Calculated properties

In2Si2S3O3 in P1 | DFT-PBEsol | unit-cell volume 171.0 Å³ | number of atoms in the cell 10
elpasolite cesium sodium indium chloride | PBEsol+D4 | unit-cell volume (40 atoms) 1130 Å³
Ta₂CoIrSi₂ in P4̄m2, tetragonal | DFT-PBEsol | unit-cell volume (Z = 2) 189.6 Å³ | volume per atom 15.80 Å³
HfZrMoRh in F4̄3m, cubic | DFT (LDA) | unit-cell volume 268.4 Å³ | number of formula units Z 4
Fe₂Ir₃PdNi₂ in Pmm2, orthorhombic | DFT-PBE (remark: not the ground state) | unit-cell volume 105.5 Å³ | number of formula units Z 1
RuSi₄P₄ in P2₁, monoclinic | DFT-r2SCAN | unit-cell volume 304.2 Å³ | number of atoms in the cell 18
Ru₃AlSn₂ in P3̄m1, trigonal | DFT-r2SCAN | unit-cell volume (6 atoms) 92.04 Å³
Sn₃Te₂Se in Pnma, orthorhombic | r²SCAN+rVV10 | unit-cell volume (Z = 4) 735.6 Å³
Ca7PtGa16Se16S16 in P2 | DFT-PBEsol | unit-cell volume 1285 Å³ | number of atoms in the cell 56 | volume per atom 22.95 Å³
Ta₅Ru in Cmmm, orthorhombic | DFT-PBEsol | unit-cell volume (12 atoms) 201.7 Å³
Al₂BiPO₈ in P222, orthorhombic | PBE+D3(BJ) | unit-cell volume 185.8 Å³ | number of formula units Z 1
kesterite-type copper zinc tin sulfide | DFT (LDA) | unit-cell volume 304.0 Å³ | number of formula units Z 2
ZrVN₂ in Pmm2, orthorhombic | DFT-r2SCAN | unit-cell volume 42.11 Å³ | number of formula units Z 1
Y₂TaPd₉ in P4/mmm, tetragonal | DFT-r2SCAN | unit-cell volume (Z = 1) 197.5 Å³ | volume per atom 16.46 Å³
Ni₂AsSe in P6̄m2, hexagonal | r²SCAN+rVV10 | unit-cell volume 58.08 Å³ | number of formula units Z 1
VWIrCu in Pmmm, orthorhombic | HSE12 | unit-cell volume (4 atoms) 53.93 Å³
ordered Ba₀.₅Sr₀.₅Sb₂O₆ in P2/m, monoclinic | PBE+D3 | unit-cell volume (18 atoms) 291.0 Å³
Ba2SbVO6 in I4/mmm | PBE+U | unit-cell volume (Z = 2) 276.0 Å³
Bi₂Sn₃Te₆ in R3̄m, rhombohedral | r²SCAN+rVV10 | unit-cell volume (hexagonal axes, 33 atoms) 1096 Å³
NaAg₃ZrTe₄ in P4̄3m, cubic | MACE-MPA-0+D3(BJ) (machine-learned potential) | unit-cell volume (Z = 1) 282.1 Å³ | volume per atom 31.34 Å³
Ba₂Ru₃O₈ in C2/m, monoclinic | DFT-r2SCAN | unit-cell volume (26 atoms) 389.0 Å³
Sc4Au3In in R-3m | DFT-HSE06 | unit-cell volume (hexagonal axes) 484.9 Å³ | number of atoms in the cell 24
C₈H₁₂O₆P₂ in P2₁/c, monoclinic | r²SCAN+rVV10 | unit-cell volume 519.1 Å³ | number of atoms in the cell 56
TiMo₃S₆Te₂ in P3m1, trigonal | r²SCAN+D3(BJ) | unit-cell volume 239.2 Å³ | number of atoms in the cell 12